With r2SCAN, we obtain for Y2NiIn8 (space group P4/mmm) a superconducting T_c for a Coulomb pseudopotential of 0.10 of 0.30 K and a superconducting T_c for a Coulomb pseudopotential of 0.16 of 0.00 K. Calculations on LaRu2As2 (space group I4/mmm) with r2SCAN yield a superconducting T_c for a Coulomb pseudopotential of 0.10 of 7.1 K and a superconducting T_c for a Coulomb pseudopotential of 0.16 of 5.3 K.